Computed values

When Cu2ZnSiTe2Se2 in C2 is calculated with the study of doping limits (r²SCAN+rVV10, against HSE06's band edges), the n-type pinning energy below the CBM is 1.01 eV and the Fermi-level limit for hole doping, measured upward from the top of the valence band is -0.11 eV.

When zinc telluride (ZnTe) is calculated with the study of doping limits (r²SCAN, against HSE06's band edges), the n-type pinning energy below the CBM is 0.37 eV and the Fermi-level limit for hole doping, measured upward from the top of the valence band is -0.57 eV.